Calculated properties

crystal, space group, theory, remark, result
CaP2N4, Cc, r2SCAN meta-GGA, signs depend on the cell's orientation, piezoelectric coefficient e31 -0.80 C m⁻²; piezoelectric coefficient e32 -0.33 C m⁻²; piezoelectric coefficient e33 0.47 C m⁻²; piezoelectric coefficient e35 0.20 C m⁻²
Cu5Sc5O13, P1, PBEsol+U, signs depend on the cell's orientation, piezoelectric coefficient e21 0.02 C m⁻²; piezoelectric coefficient e22 0.39 C m⁻²; piezoelectric coefficient e23 0.19 C m⁻²; piezoelectric coefficient e24 -0.28 C m⁻²; piezoelectric coefficient e25 0.25 C m⁻²; piezoelectric coefficient e26 0.04 C m⁻²
Cu3Fe4V6O24, P1, r²SCAN+U and HSE06, signs depend on the cell's orientation, piezoelectric coefficient e31 -0.22 C m⁻²; piezoelectric coefficient e32 0.06 C m⁻²; piezoelectric coefficient e33 0.10 C m⁻²; piezoelectric coefficient e34 0.16 C m⁻²; piezoelectric coefficient e35 -0.06 C m⁻²; piezoelectric coefficient e36 -0.09 C m⁻²
SnGeTe2, R3m, r²SCAN+rVV10 and r²SCAN, signs depend on the cell's orientation, piezoelectric coefficient e15 -0.46 C m⁻²; piezoelectric coefficient e22 0.67 C m⁻²; piezoelectric coefficient e31 0.11 C m⁻²; piezoelectric coefficient e33 -1.46 C m⁻²
ZnS (zinc sulfide), P3m1, r2SCAN meta-GGA, signs depend on the cell's orientation, piezoelectric coefficient e15 -0.08 C m⁻²; piezoelectric coefficient e22 0.00 C m⁻²; piezoelectric coefficient e31 -0.09 C m⁻²; piezoelectric coefficient e33 0.16 C m⁻²
ZnGaAlTe2Se2, P1, r²SCAN+rVV10 and r²SCAN, signs depend on the cell's orientation, piezoelectric coefficient e31 0.01 C m⁻²; piezoelectric coefficient e32 -0.01 C m⁻²; piezoelectric coefficient e33 0.00 C m⁻²; piezoelectric coefficient e34 0.01 C m⁻²; piezoelectric coefficient e35 0.02 C m⁻²; piezoelectric coefficient e36 -0.07 C m⁻²
MgAl6O10, Cm, r2SCAN meta-GGA, signs depend on the cell's orientation, piezoelectric coefficient e31 -0.02 C m⁻²; piezoelectric coefficient e32 -0.02 C m⁻²; piezoelectric coefficient e33 -0.08 C m⁻²; piezoelectric coefficient e35 -0.02 C m⁻²
RhAsS, P213, r2SCAN meta-GGA, signs depend on the cell's orientation, piezoelectric coefficient e14 -0.13 C m⁻²
Cs2S2O6 (cesium dithionate), P63mc, r2SCAN meta-GGA, signs depend on the cell's orientation, piezoelectric coefficient e15 0.00 C m⁻²; piezoelectric coefficient e31 0.12 C m⁻²; piezoelectric coefficient e33 0.35 C m⁻²
MnAl2SeS3, P1, r²SCAN and HSE06, signs depend on the cell's orientation, piezoelectric coefficient e21 -0.02 C m⁻²; piezoelectric coefficient e22 -0.01 C m⁻²; piezoelectric coefficient e23 -0.01 C m⁻²; piezoelectric coefficient e24 0.02 C m⁻²; piezoelectric coefficient e25 0.13 C m⁻²; piezoelectric coefficient e26 -0.01 C m⁻²
Cu2HgSiSe2S2, Fmm2, r2SCAN meta-GGA, signs depend on the cell's orientation, piezoelectric coefficient e15 -0.68 C m⁻²; piezoelectric coefficient e24 0.41 C m⁻²; piezoelectric coefficient e31 0.22 C m⁻²; piezoelectric coefficient e32 0.26 C m⁻²; piezoelectric coefficient e33 0.15 C m⁻²
Al5Sb3Te3, Pmm2, r²SCAN+rVV10 and r²SCAN, signs depend on the cell's orientation, piezoelectric coefficient e15 -0.10 C m⁻²; piezoelectric coefficient e24 -0.12 C m⁻²; piezoelectric coefficient e31 -0.09 C m⁻²; piezoelectric coefficient e32 -0.04 C m⁻²; piezoelectric coefficient e33 -0.05 C m⁻²
ordered Sn0.25Ge0.75Se, Pm, r²SCAN+rVV10 and r²SCAN, signs depend on the cell's orientation, piezoelectric coefficient e11 0.34 C m⁻²; piezoelectric coefficient e12 0.14 C m⁻²; piezoelectric coefficient e13 0.00 C m⁻²; piezoelectric coefficient e15 0.06 C m⁻²; piezoelectric coefficient e24 0.03 C m⁻²; piezoelectric coefficient e26 0.25 C m⁻²
CaCu2GeS4, I-42m, r2SCAN meta-GGA, signs depend on the cell's orientation, piezoelectric coefficient e14 -0.32 C m⁻²; piezoelectric coefficient e36 -0.81 C m⁻²
GaSe2, P1, r²SCAN+rVV10 and r²SCAN, signs depend on the cell's orientation, piezoelectric coefficient e21 0.33 C m⁻²; piezoelectric coefficient e22 0.96 C m⁻²; piezoelectric coefficient e23 0.24 C m⁻²; piezoelectric coefficient e24 -0.32 C m⁻²; piezoelectric coefficient e25 -0.22 C m⁻²; piezoelectric coefficient e26 0.25 C m⁻²
BaCaAl4O8, Imm2, r2SCAN meta-GGA, signs depend on the cell's orientation, piezoelectric coefficient e15 0.19 C m⁻²; piezoelectric coefficient e24 0.05 C m⁻²; piezoelectric coefficient e31 -0.05 C m⁻²; piezoelectric coefficient e32 0.14 C m⁻²; piezoelectric coefficient e33 -1.25 C m⁻²
In2TeSe2, I41md, r²SCAN+rVV10 and r²SCAN, signs depend on the cell's orientation, piezoelectric coefficient e15 -0.11 C m⁻²; piezoelectric coefficient e31 -0.13 C m⁻²; piezoelectric coefficient e33 0.13 C m⁻²
Zn2In2O5, R3m, r2SCAN meta-GGA, signs depend on the cell's orientation, piezoelectric coefficient e15 -0.01 C m⁻²; piezoelectric coefficient e22 -0.13 C m⁻²; piezoelectric coefficient e31 -0.03 C m⁻²; piezoelectric coefficient e33 0.15 C m⁻²
kesterite copper zinc germanium sulfide, -, r2SCAN meta-GGA, signs depend on the cell's orientation, piezoelectric coefficient e14 -0.10 C m⁻²; piezoelectric coefficient e15 -0.03 C m⁻²; piezoelectric coefficient e31 -0.04 C m⁻²; piezoelectric coefficient e36 -0.09 C m⁻²
Sc4C3, I-43d, r2SCAN meta-GGA, signs depend on the cell's orientation, piezoelectric coefficient e14 1.31 C m⁻²
Ca3LaP3, P213, r2SCAN meta-GGA, signs depend on the cell's orientation, piezoelectric coefficient e14 0.28 C m⁻²
CaAgSb, P63mc, r²SCAN+rVV10 and r²SCAN, signs depend on the cell's orientation, piezoelectric coefficient e15 -0.12 C m⁻²; piezoelectric coefficient e31 -0.22 C m⁻²; piezoelectric coefficient e33 0.73 C m⁻²
V2OF5, P1, r²SCAN+U and HSE06, signs depend on the cell's orientation, piezoelectric coefficient e11 -0.02 C m⁻²; piezoelectric coefficient e12 0.03 C m⁻²; piezoelectric coefficient e13 0.07 C m⁻²; piezoelectric coefficient e14 -0.06 C m⁻²; piezoelectric coefficient e15 -0.07 C m⁻²; piezoelectric coefficient e16 -0.05 C m⁻²
LaCrSbO6, Cc, r²SCAN+U and HSE06, signs depend on the cell's orientation, piezoelectric coefficient e31 -0.06 C m⁻²; piezoelectric coefficient e32 0.04 C m⁻²; piezoelectric coefficient e33 -0.03 C m⁻²; piezoelectric coefficient e35 -0.28 C m⁻²
CsTi3O(PO4)(P2O7)2, Cm, r2SCAN meta-GGA, signs depend on the cell's orientation, piezoelectric coefficient e31 -0.08 C m⁻²; piezoelectric coefficient e32 -0.02 C m⁻²; piezoelectric coefficient e33 -0.03 C m⁻²; piezoelectric coefficient e35 -0.12 C m⁻²